DFT results

monoclinic PbAl$_{2}$BaO$_{6}$ (P2$_{1}$/c), at 2.5 GPa by r²SCAN => volume per atom 13.8 A^3/atom
monoclinic Hf$_{4}$Y$_{3}$N$_{8}$ (C2/m) by r²SCAN => volume per atom 13.6 A^3/atom